Computed values

We ran DFT-r2SCAN on the (31-1) surface plane of Y2Hf2N3 in C2/m (terminated by Hf over Y2N3) and found that its isotropic surface stress f (tensile positive) is 2.2 N/m.
When Y3Ag2Ga9 in Immm is calculated with DFT-r2SCAN, the real part of the dielectric constant at a wavelength of 633 nm is 2.4 and the imaginary dielectric function ε2(633 nm) is 27.
When the (010) surface of Cu2ZnGeSe2S2 in Fmm2 (ending in ZnGeS2 over Cu2Se2) is calculated with DFT-r2SCAN, the work function is 5.48 eV.
When Ca(OH)At in C2/m is calculated with DFT-r2SCAN, the electronic band gap at the r2SCAN level without SOC is 3.18 eV.
We ran r2SCAN+rVV10 on Hg2ZnIn6P7S2 in Imm2 and found that its ρ is 5.36 g/cm^3, its energy relative to the most stable decomposition products is 91 meV per atom, its cohesive energy Ec is 3.08 eV per atom and its D(EF) is 0.34 per eV per atom.
When PbSrSTe in R3m is calculated with WC, the mh* (harmonic average over directions) is 0.451 m_e.
When Au7P10I in P-31m is calculated with DFT-r2SCAN, the low-frequency dielectric constant is 17.3.
We ran PET-OMat-S (machine-learned potential) on AgAu7CuSn2 in Cm (-2.25% axial strain in the [100] direction) and found that its cell volume per atom is 19.2 Å³ per atom.
When the (001) surface plane of BiCuO2 in P21/m is calculated with r2SCAN+rVV10, the valence band maximum below the vacuum level is 4.39 eV.
When SrCu in Cmcm is calculated with DFT-r2SCAN, the cell volume per atom is 28.3 Å³ per atom.
We ran r2SCAN+rVV10 on AuCl in P42/ncm and found that its electron effective mass is 1.10 m_e.
We ran r2SCAN+U on GeMoO4 in I41md and found that its Nv at 300 K is 2.2e+20 cm^-3, its energy offset ΔE to the next same-spin valence band is 0.00 eV and its energy offset to the valence-band maximum of the other spin channel is 1.40 eV.
We ran DFT-r2SCAN on In5GaSb5As in P3m1 ((0001) plane strained biaxially by +1.5%) and found that its strain energy per atom is 4.242 meV per atom and its average in-plane normal stress (+ tensile, − compressive) is 1.332 GPa.
When a Va_{Se} center in YSiSe3 in P21/c (Wyckoff site 4e at 0.28, 0.69, 0.93, growth conditions giving the lowest defect formation energy) is calculated with r2SCAN with HSE06 band edges (remark: further charges may be stable), the defect formation energy of the +2 charge state for EF at the valence band edge is 0.20 eV, the defect formation energy of the +1 charge state for EF at the valence band edge is 0.92 eV, the defect formation energy of the 0 charge state for EF at the valence band edge is 1.61 eV, the defect formation energy of the -1 charge state for EF at the valence band edge is 3.99 eV, the defect formation energy of the -2 charge state for EF at the valence band edge is 6.09 eV and the defect formation energy of the -3 charge state for EF at the valence band edge is 8.55 eV.
We ran TM on Co2FeZn in P4/mmm and found that its DOS within ~0.2 eV of EF is 0.918 states/eV per atom, its average Fermi velocity is 2.197 10⁵ m/s, its DOS spin polarization near EF is -53.92 % and its maximum local spin moment is 2.731 μB.
When Na2H2P2O6·6H2O in C2/c is calculated with r2SCAN+rVV10, the formation energy is -1.45 eV per atom.
We ran DFT-r2SCAN on Rb2PdF6 in Fm-3m and found that its isochoric specific heat capacity (298 K) is 0.491 J/g·K.
When free carriers (electrons) in anti-K2NiF4-type Sr4Sb2O is calculated with r2SCAN + spin-orbit coupling, the absolute Seebeck coefficient S(T = 900 K) at doping level N = 1e+18 cm⁻³ is -495 μV/K, the absolute Seebeck coefficient S(T = 900 K) at doping level N = 1e+19 cm⁻³ is -302 μV/K and the absolute Seebeck coefficient S(T = 900 K) at doping level N = 1e+20 cm⁻³ is -136 μV/K.
We ran DFT-HSE06 on FrNa2AsS4 in I-42m and found that its calculated minimum vertical gap between the valence and conduction bands is 3.31 eV, its calculated band gap with SOC is 3.19 eV and its calculated smallest direct gap including spin–orbit coupling (SOC) is 3.29 eV.
We ran DFT-r2SCAN on the Al_{Zr}-La_{Zr} associate in ordered Hf0.5Zr0.5O2 in Pc (ordered arrangement of the alloy atoms) (remark: the host may rearrange around Al_Zr–La_Zr(0)) and found that its metastable (0/-1) defect level above the top of the valence band is 0.87 eV.
When C2H6Zn in P21/c (at 1 gigapascals) is calculated with PBEsol+D3(BJ), the calculated lowest direct bandgap is 4.323 eV.
We ran r2SCAN+rVV10 on Cs3NaU2S6 in C2/m and found that its spontaneous magnetization is 0.13 T and its electron spin polarisation at εF is 100 %.
When Ni2ZnSn2Pb2 in Cm is calculated with r2SCAN+rVV10, the cell volume per atom is 20.4 Å³ per atom.
When TlAgBi2SnSe5 in R3m is calculated with r2SCAN+rVV10, the formation energy is -0.42 eV per atom.